{"compound": "Mg3CdTe4", "space_group": "P-4m2", "system": "holes", "method": "HSE06+SOC", "highest power factor over relaxation time (300 K) [×10¹⁰ W/(m K² s)]": 6.9, "highest power factor over relaxation time (600 K) [×10¹⁰ W/(m K² s)]": 16, "highest power factor over relaxation time (900 K) [×10¹⁰ W/(m K² s)]": 28}
{"compound": "Sn2ZnN", "space_group": "P63/mmc", "method": "r2SCAN", "elastic constant C44 [GPa]": 28.68, "Poisson's ratio (Hill average)": 0.358, "longitudinal speed of sound in a polycrystal [km/s]": 3.570, "transverse speed of sound in a polycrystal [km/s]": 1.680, "elastic Debye temperature [K]": 215.0}
{"compound": "Ca2NiIrSn2", "space_group": "Ibam", "method": "r2SCAN", "site moments (Ni) [μB]": 0.29, "site moments (Ir) [μB]": 0.10}
{"compound": "Y2GeO4(CO3)", "space_group": "P-1", "system": "T/K = 600", "method": "r2SCAN", "median free path (heat carriers) [nm]": 7.9, "median speed (heat carriers) [km/s]": 3.2, "median lifetime (heat carriers) [ps]": 2.5}
{"compound": "RbLi2Ga2(BO3)3", "space_group": "P2/c", "system": "at 300 K", "method": "r2SCAN", "median speed (heat carriers) [km/s]": 2.2}
{"compound": "tetragonal CuAlSe2(110)/cubic ZnSe(110) heterojunction", "method": "r²SCAN+rVV10 with HSE06 band edges", "valence offset (film less substrate) [eV]": 0.37, "conduction offset (film less substrate) [eV]": 0.33}
{"compound": "Sr3CaZn", "space_group": "C2/m", "method": "r2SCAN", "nearest neighbours (Zn–Zn) [Å]": 2.54, "nearest neighbours (Sr–Zn) [Å]": 3.25, "nearest neighbours (Ca–Ca) [Å]": 3.95, "nearest neighbours (Sr–Ca) [Å]": 4.05}
{"compound": "Ba2ZnBi2", "space_group": "Ibam", "method": "r²SCAN+SOC", "remark": "The undoped crystal's own electrons and holes change the coefficient by 10 μV/K or more up to 10²⁰ per cm³ at 300 K, up to 10²⁰ at 600 K and up to 10²⁰ at 900 K, and the second set's often at heavier doping and lower temperature too. Those values hang on the overlap, and on giving electrons and holes the same relaxation time. r2SCAN can close a real gap. HSE06 gives these bands no gap", "undoped Seebeck coefficient with scattering by density of states (300 K) [μV/K]": 65, "undoped Seebeck coefficient with scattering by density of states (600 K) [μV/K]": 58, "undoped Seebeck coefficient with scattering by density of states (900 K) [μV/K]": 49}
{"compound": "MgCu2SiTe3S", "space_group": "Pc", "method": "r2SCAN", "mean electron effective mass [electron masses]": 0.43}
{"compound": "MnSnSb", "space_group": "Fmmm", "method": "r2SCAN", "field gradient Vzz (Sb) [×10²¹ V/m²]": -12.2, "field gradient's asymmetry (Sb)": 0.72, "quadrupole coupling size (Sb) [MHz]": 160, "highest NQR line (Sb) [MHz]": 44.4}
{"compound": "Se6O11F2", "space_group": "C2", "method": "HSE06", "calculated least direct gap [eV]": 5.32, "calculated band gap with spin-orbit coupling [eV]": 5.16}
{"compound": "Cs2PbCl2Br2(100) surface", "space_group": "I4/mmm", "system": "slab thickness = 14.0 Å", "method": "HISS", "calculated band gap [eV]": 3.89}